DFT results

## NiGeTe (space group Pmn2$_{1}$)
DFT-r2SCAN results
unscreened plasma energy of free electrons: 3.74 eV
least unscreened plasma energy over polarisations: 3.05 eV
lowest plasmon: 18.42 eV
sunlight absorbed by an opaque piece: 42 %
daylight through a 10 nm film: 14 %
width of hyperbolic range: 0.00 eV

## SrScIn4O8 (space group R3m)
DFT-r2SCAN results
unscreened plasma energy of free electrons: 2.26 eV
lowest plasmon: 0.94 eV
interband onset: 1.16 eV
width of clear window above plasmon: 0.22 eV
sunlight absorbed by an opaque piece: 82 %
daylight through a 10 nm film: 94 %

## Mg$_{15}$Al (space group P$\bar{6}$m2)
DFT-r2SCAN results
unscreened plasma energy of free electrons: 6.04 eV
lowest plasmon: 11.18 eV
plasmonic quality −ε1/ε2 at 633 nm: 3.2
sunlight absorbed by an opaque piece: 10 %
daylight through a 10 nm film: 22 %
width of hyperbolic range: 0.00 eV

## WNi$_{2}$Ir$_{2}$ (space group C2/m)
DFT-r2SCAN results
unscreened plasma energy of free electrons: 4.49 eV
least unscreened plasma energy over polarisations: 4.08 eV
sunlight absorbed by an opaque piece: 36 %
daylight through a 10 nm film: 13 %
width of hyperbolic range: 0.00 eV
mean interband ε2 from 800 to 2500 nm: 51

## Th$_{3}$B$_{2}$C$_{3}$ (space group P2/m)
DFT-r2SCAN results
unscreened plasma energy of free electrons: 3.46 eV
least unscreened plasma energy over polarisations: 2.16 eV
lowest plasmon: 14.42 eV
sunlight absorbed by an opaque piece: 53 %
daylight through a 10 nm film: 38 %
width of hyperbolic range: 0.00 eV

## BaSc2Bi2O (space group P4/mmm)
r²SCAN+rVV10 results
unscreened plasma energy of free electrons: 1.78 eV
least unscreened plasma energy over polarisations: 1.40 eV
lowest plasmon: 11.36 eV
sunlight absorbed by an opaque piece: 63 %
daylight through a 10 nm film: 38 %
width of hyperbolic range: 0.00 eV

## Y$_{4}$BTe$_{3}$ (space group Cmmm)
r²SCAN+rVV10 results
unscreened plasma energy of free electrons: 2.95 eV
least unscreened plasma energy over polarisations: 2.45 eV
lowest plasmon: 15.31 eV
sunlight absorbed by an opaque piece: 66 %
daylight through a 10 nm film: 57 %
width of hyperbolic range: 0.00 eV

## La$_{2}$NiRhZn$_{4}$ (space group Amm2)
DFT-r2SCAN results
unscreened plasma energy of free electrons: 3.95 eV
least unscreened plasma energy over polarisations: 3.14 eV
lowest plasmon: 12.12 eV
sunlight absorbed by an opaque piece: 42 %
daylight through a 10 nm film: 22 %
width of hyperbolic range: 0.00 eV

## Y$_{6}$C$_{2}$O$_{2}$N (space group C2/m)
DFT-r2SCAN results
unscreened plasma energy of free electrons: 2.79 eV
least unscreened plasma energy over polarisations: 2.60 eV
lowest plasmon: 12.03 eV
sunlight absorbed by an opaque piece: 67 %
daylight through a 10 nm film: 54 %
width of hyperbolic range: 0.00 eV

## La$_{2}$Ag$_{15}$In$_{2}$ (space group R$\bar{3}$m)
DFT-r2SCAN results
unscreened plasma energy of free electrons: 3.94 eV
least unscreened plasma energy over polarisations: 3.80 eV
lowest plasmon: 8.25 eV
plasmonic quality −ε1/ε2 at 633 nm: 1.2
sunlight absorbed by an opaque piece: 27 %
daylight through a 10 nm film: 38 %

## TaRh$_{6}$Zn$_{5}$ (space group Cmmm)
DFT-r2SCAN results
unscreened plasma energy of free electrons: 4.21 eV
least unscreened plasma energy over polarisations: 3.80 eV
lowest plasmon: 14.30 eV
sunlight absorbed by an opaque piece: 44 %
daylight through a 10 nm film: 23 %
width of hyperbolic range: 0.00 eV

## La$_{3}$Rh$_{4}$Sn$_{4}$ (space group I$\bar{4}$3m)
DFT-r2SCAN results
unscreened plasma energy of free electrons: 1.63 eV
lowest plasmon: 12.44 eV
sunlight absorbed by an opaque piece: 46 %
daylight through a 10 nm film: 22 %
mean interband ε2 from 800 to 2500 nm: 31

## SrPtSn3 (space group I4mm)
DFT-r2SCAN results
unscreened plasma energy of free electrons: 4.24 eV
least unscreened plasma energy over polarisations: 3.83 eV
lowest plasmon: 12.36 eV
sunlight absorbed by an opaque piece: 41 %
daylight through a 10 nm film: 21 %
width of hyperbolic range: 0.00 eV

## Sc2CrInC (space group P4/mmm)
DFT-r2SCAN results
unscreened plasma energy of free electrons: 3.34 eV
least unscreened plasma energy over polarisations: 3.03 eV
lowest plasmon: 14.00 eV
sunlight absorbed by an opaque piece: 54 %
daylight through a 10 nm film: 29 %
width of hyperbolic range: 0.00 eV

## Ti$_{6}$Ru$_{5}$Ga (space group Immm)
DFT-r2SCAN results
unscreened plasma energy of free electrons: 2.86 eV
least unscreened plasma energy over polarisations: 2.33 eV
lowest plasmon: 14.75 eV
sunlight absorbed by an opaque piece: 43 %
daylight through a 10 nm film: 14 %
width of hyperbolic range: 0.00 eV

## CaNi$_{4}$P$_{3}$ (space group P4/mmm)
DFT-r2SCAN results
unscreened plasma energy of free electrons: 4.66 eV
least unscreened plasma energy over polarisations: 4.03 eV
lowest plasmon: 19.44 eV
sunlight absorbed by an opaque piece: 45 %
daylight through a 10 nm film: 38 %
width of hyperbolic range: 0.00 eV